Crystal  Symmetry  Method  Result  experiment
titanium vanadium oxide TiVO4  C2/m  r2SCAN+U  vibrational contribution to the entropy at 50 K 3.0 J/(mol K); vibrational contribution to the entropy at 100 K 18.0 J/(mol K); vibrational contribution to the entropy at 200 K 58.8 J/(mol K); vibrational contribution to the entropy at 298 K 97.2 J/(mol K); vibrational contribution to the entropy at 600 K 184.2 J/(mol K); vibrational contribution to the entropy at 1000 K 256.2 J/(mol K)  -
cubic AlSb  -  r2SCAN+rVV10  constant-volume heat capacity (Cv, 50 K) 15.0 J/(mol K); constant-volume heat capacity (Cv, 100 K) 27.4 J/(mol K); constant-volume heat capacity (Cv, 200 K) 40.8 J/(mol K); constant-volume heat capacity (Cv, 298 K) 45.4 J/(mol K); constant-volume heat capacity (Cv, 600 K) 48.6 J/(mol K); constant-volume heat capacity (Cv, 1000 K) 49.4 J/(mol K)  heat capacity = 47 J/(mol K) (298 K)
BeCN2  I-42d  r²SCAN  constant-volume heat capacity (Cv, 50 K) 2.8 J/(mol K); constant-volume heat capacity (Cv, 100 K) 13.6 J/(mol K); constant-volume heat capacity (Cv, 200 K) 37.2 J/(mol K); constant-volume heat capacity (Cv, 298 K) 54.0 J/(mol K); constant-volume heat capacity (Cv, 600 K) 78.4 J/(mol K); constant-volume heat capacity (Cv, 1000 K) 89.2 J/(mol K)  -
calcium yttrium nickel phosphide CaYNi2P2  P-3m1  r²SCAN  E_above_hull 0.0 meV per atom; crystal binding energy relative to isolated atoms 4.91 eV/atom; total DOS at the Fermi energy 0.27 per eV per atom; unrenormalised electronic heat capacity coefficient 3.84 mJ/(mol K²); crystallographic density D_x 4.95 g/cc  -